First-principles data

Q: What does r2SCAN+rVV10 give for HfWMo2Te8 (space group C2)?
A: The mean bond length at the W site for 6-fold coordination is 2.744 angstrom and the mean bond length at the Hf site for 6-fold coordination is 2.833 angstrom.